{"compound": "BiMgVO5", "space_group": "P21/c", "system": "interstitial H", "method": "r²SCAN with HSE06 band edges", "emission FWHM at 300 K for hole capture in charge state 0 [eV]": 0.74}
{"compound": "Cd₂CaC₃N₆", "space_group": "#12", "method": "r2SCAN", "crystallographic density Dx [g cm⁻³]": 3.896, "average nearest-neighbor distance [Å]": 1.523, "cell parameter a [Å]": 6.218, "unit cell dimension b [Å]": 10.76, "cell parameter along the c axis [Å]": 5.326, "conventional unit-cell parameter β [deg]": 112.9}
{"compound": "Ba3Mn2MoO9", "space_group": "P-3m1", "method": "r²SCAN+U", "shear modulus G [GPa]": 74.9, "Young modulus [GPa]": 191, "Poisson's coefficient ν": 0.28, "crystallographic density Dx [g cm⁻³]": 6.43, "B [GPa]": 142, "elastic anisotropy (universal index)": 0.71}
{"compound": "Mg2Hf2Ir3", "space_group": "R-3m", "method": "r2SCAN", "real relative permittivity (n² − k²) at 633 nm": -1.9, "imaginary part of the dielectric constant at a wavelength of 633 nm": 16}
{"compound": "amorphous C41Si39N13O7 at 2.547 g/cm³", "method": "r²SCAN+rVV10", "remark": "a learned potential made the glass; this method failed its lab check; its conductivities tend to be low", "Allen-Feldman thermal conductivity at 600 K [W/m-K]": 1.29}
{"compound": "Sn₄Pb₃Ce₃", "space_group": "#65", "method": "r2SCAN", "density of states at the Fermi level [per eV per atom]": 0.56}
{"compound": "He", "space_group": "#194", "method": "LDA (VWN)", "calculated smallest valence-to-conduction band gap at the same k-point [eV]": 17.35}
{"compound": "Sn₂Ca₃O₇", "space_group": "#63", "method": "r2SCAN", "electron m* (∥ c) [mₑ]": 0.37, "electron effective mass along b [mₑ]": 0.44, "effective electron mass in the a direction [mₑ]": 0.58}
{"compound": "NiCo₇P₄", "space_group": "#6", "method": "r2SCAN", "E_above_hull [meV per atom]": 40, "cohesive energy [eV atom⁻¹]": 4.70, "crystallographic density Dx [g cm⁻³]": 7.75}
{"compound": "Bi₃Te₂Se", "space_group": "#164", "method": "r²SCAN+rVV10", "real relative permittivity (n² − k²) at 633 nm": 30, "imaginary part of the dielectric constant at a wavelength of 633 nm": 32}
{"compound": "NiSi", "space_group": "#59", "method": "r2SCAN", "root-mean-square displacement of Ni along one axis at 298 K [Å]": 0.071, "root-mean-square displacement of Si along one axis at 298 K [Å]": 0.071}
{"compound": "FrAgMgS2", "space_group": "Cmme", "method": "r²SCAN+rVV10", "mh* along a [mₑ]": 0.36, "c-axis hole effective mass [mₑ]": 1.0, "mh* (∥ b) [mₑ]": 39}
{"compound": "NaLiCdSiTe4", "space_group": "I-4", "method": "HSE06+D3", "calculated smallest direct gap [eV]": 2.79, "bandgap calculated with spin–orbit coupling (SOC) [eV]": 2.02, "crystallographic density Dx [g cm⁻³]": 4.70, "ΔE vs. competing phases [meV per atom]": 35}
{"compound": "NdNi2Ge2", "space_group": "I4/mmm", "method": "r2SCAN", "intraband plasma frequency [eV]": 4.74, "r.m.s. Fermi speed [×10⁵ m/s]": 4.80, "ρ0λ product [×10⁻¹⁶ Ω m²]": 11.6, "minimum plasma frequency [eV]": 4.33, "maximum plasma frequency [eV]": 5.48, "ρ × λ (best axis) [×10⁻¹⁶ Ω m²]": 9.85}
{"compound": "VCu₃S₄", "space_group": "#121", "method": "PBEsol", "E_f [eV atom⁻¹]": -0.52}
{"compound": "GaRb₄I₅", "space_group": "#79", "method": "r2SCAN", "E_f [eV atom⁻¹]": -1.55}
{"compound": "MgCd2O3", "space_group": "Cmc21", "system": "(110) surface, ending in MgCdO over O, from the bulk band edges", "method": "HSE06", "conduction band minimum below the vacuum level [eV]": 4.29}
{"compound": "WURbO₆", "space_group": "#74", "method": "r²SCAN+U", "effective electron mass in the a direction [mₑ]": 0.63, "electron m* (∥ c) [mₑ]": 1.2, "electron effective mass along b [mₑ]": 2.3}
{"compound": "C₁₄H₁₄FNO₂", "space_group": "#2", "method": "r²SCAN+rVV10", "E_above_hull [meV per atom]": 187, "cohesive energy [eV atom⁻¹]": 5.00, "crystallographic density Dx [g cm⁻³]": 1.48}
{"compound": "MnCs₂Br₆ (110)", "space_group": "#225", "system": "11.2 Å film", "method": "PBEsol+DMFT", "maximum PM-phase persistent d-shell moment [μ_B]": 3.442, "max. instantaneous d moment [μ_B]": 3.640}
{"compound": "Hg₂SbF₅", "space_group": "#1", "method": "r²SCAN+rVV10", "effective electron mass at 17° to the [110] direction [mₑ]": 0.86, "effective electron mass at 19° to the [11̄0] direction [mₑ]": 1.8, "electron effective mass along a direction 11° from the reciprocal axis c* [mₑ]": 2.0}
{"compound": "Re₃AuSe₄", "space_group": "#2", "method": "r²SCAN+rVV10", "magnetic moment per atom [Bohr magnetons per atom]": 0.00}
{"compound": "SrBa₂O₃", "space_group": "#164", "method": "r2SCAN", "static εr": 35.7}
{"compound": "Gd₂CaO₄", "space_group": "#62", "method": "r2SCAN", "maximum phonon wavenumber [1/cm]": 623, "⟨ωph⟩ [1/cm]": 273, "first-moment Debye temperature [K]": 523, "largest gap in the phonon spectrum [1/cm]": 23, "zero-point energy (ZPE) [meV per atom]": 50.7, "gravimetric heat capacity at constant volume (298 K) [J/(g K)]": 0.353}